At the PBE+D3(BJ) level, a sheet of MnC2O6 (space group P21/c) (2 layers) shows a cleavage energy of 0.10 J/m^2. At the r²SCAN+rVV10 level, a 2D sheet of GST124 (GeSb2Te4) (space group R3m) (layer count 1) shows a cleavage energy of 0.33 J/m^2.